First-principles data

Q: What does DFT (r2SCAN) give for zirconium germanide (Zr2Ge) (#140)?
A: The elastic shear modulus is 90 GPa and the Young's modulus (Y) is 219 GPa.

Q: What does DFT (r2SCAN) give for Mn2W2O9 (C2/c)?
A: The elastic shear modulus is 60 GPa and the Young's modulus (Y) is 146 GPa.

Task: estimate the DFT (r2SCAN) result for Ti3Pt3Zn2 (Immm).
Answer: elastic shear modulus 83.4 GPa, Young's modulus (Y) 217 GPa, negative ratio of transverse to axial strain 0.30, volumetric mass density 12 g/cm³, bulk modulus (K) 179 GPa and Ranganathan–Ostoja-Starzewski anisotropy index 1.3

Task: estimate the DFT (r2SCAN) result for zirconium palladium antimonide (Zr2PdSb3) (#115).
Answer: elastic shear modulus 38.2 GPa, Young's modulus (Y) 102 GPa, negative ratio of transverse to axial strain 0.34, volumetric mass density 8.04 g/cm³, bulk modulus (K) 106 GPa and Ranganathan–Ostoja-Starzewski anisotropy index 1.4

Q: What does r2SCAN+rVV10 give for Mo4MnCoNiB7N7SeS7Cl6 (#147)?
A: The elastic shear modulus is 32 GPa and the Young's modulus (Y) is 81 GPa.

Q: What does r2SCAN+rVV10 give for C12H24N3O12Tb (R3)?
A: The elastic shear modulus is 11.8 GPa, the Young's modulus (Y) is 29.6 GPa, the negative ratio of transverse to axial strain is 0.25, the volumetric mass density is 2.14 g/cm³, the bulk modulus (K) is 19.3 GPa and the Ranganathan–Ostoja-Starzewski anisotropy index is 0.33.

Q: What does DFT (r2SCAN) give for Sc4MoAl3 (I4/mmm)?
A: The elastic shear modulus is 56.7 GPa, the Young's modulus (Y) is 141 GPa, the negative ratio of transverse to axial strain is 0.25, the volumetric mass density is 3.88 g/cm³, the bulk modulus (K) is 92.4 GPa and the Ranganathan–Ostoja-Starzewski anisotropy index is 1.3.

Task: estimate the DFT (r2SCAN) result for intermetallic Lu5Ir3 (#193).
Answer: elastic shear modulus 37.0 GPa, Young's modulus (Y) 99.3 GPa, negative ratio of transverse to axial strain 0.34, volumetric mass density 14 g/cm³, bulk modulus (K) 103 GPa and Ranganathan–Ostoja-Starzewski anisotropy index 0.13

As measured, SrCrF4 (I-4c2) has a density of 4.07 g/cm³ (X-ray density, X-ray diffraction).
Q: What does r2SCAN+U give for strontium chromium fluoride (SrCrF4) (#140)?
A: The elastic shear modulus is 29.8 GPa, the Young's modulus (Y) is 78.6 GPa, the negative ratio of transverse to axial strain is 0.32, the volumetric mass density is 4.07 g/cm³, the bulk modulus (K) is 71.3 GPa and the Ranganathan–Ostoja-Starzewski anisotropy index is 0.15.

Q: What does r2SCAN+rVV10 give for C24H38N4NiO4P2S4 (P-1)?
A: The elastic shear modulus is 5.1 GPa, the Young's modulus (Y) is 13.3 GPa, the negative ratio of transverse to axial strain is 0.31, the volumetric mass density is 1.44 g/cm³, the bulk modulus (K) is 9.4 GPa and the Ranganathan–Ostoja-Starzewski anisotropy index is 8.8.

Q: What does r2SCAN+rVV10 give for cesium strontium bromide (Cs6SrBr8) (#148)?
A: The elastic shear modulus is 4.8 GPa, the Young's modulus (Y) is 13.1 GPa, the negative ratio of transverse to axial strain is 0.36, the volumetric mass density is 3.91 g/cm³, the bulk modulus (K) is 15.1 GPa and the Ranganathan–Ostoja-Starzewski anisotropy index is 4.6.

Task: estimate the r2SCAN+rVV10 result for C6H14N4 (#15).
Answer: elastic shear modulus 4.1 GPa, Young's modulus (Y) 11.1 GPa, negative ratio of transverse to axial strain 0.34, volumetric mass density 1.21 g/cm³, bulk modulus (K) 10.2 GPa and Ranganathan–Ostoja-Starzewski anisotropy index 12